First-principles data

| crystal | space group | functional | result |
|---|---|---|---|
| Au$_3$K$_3$P$_2$ | R$\bar{3}$m | G0W0 with the Wannier-Mott model (from r²SCAN) | energy of the lowest direct exciton by G0W0 and the Bethe-Salpeter equation 1.88 eV |
| AgYBa$_2$O$_5$ | P4/mmm | G0W0 with the Bethe-Salpeter equation (from r²SCAN) | energy of the lowest direct exciton by G0W0 and the Bethe-Salpeter equation 2.80 eV; computed binding energy of the exciton that the optical gap counts 0.30 eV |
| LiSiBO$_4$ | I$\bar{4}$ | G0W0 with the Bethe-Salpeter equation (from r²SCAN) | energy of the lowest direct exciton by G0W0 and the Bethe-Salpeter equation 9.60 eV; computed binding energy of the exciton that the optical gap counts 1.23 eV |
| Be$_2$MgP$_2$ | P$\bar{3}$m1 | G0W0 with the Wannier-Mott model (from r²SCAN) | energy of the lowest direct exciton by G0W0 and the Bethe-Salpeter equation 3.71 eV |
| TiNa$_2$Se$_2$S | Imm2 | G0W0 with the Bethe-Salpeter equation (from r²SCAN) | energy of the lowest direct exciton by G0W0 and the Bethe-Salpeter equation 2.08 eV; computed binding energy of the exciton that the optical gap counts 0.55 eV |
| CoPS | Pca2$_1$ | G0W0 with the Wannier-Mott model (from r²SCAN) | energy of the lowest direct exciton by G0W0 and the Bethe-Salpeter equation 2.05 eV |
| ReInO$_4$F$_2$ | P1 | G0W0 with the Bethe-Salpeter equation (from r²SCAN) | energy of the lowest direct exciton by G0W0 and the Bethe-Salpeter equation 3.25 eV; computed binding energy of the exciton that the optical gap counts 1.97 eV |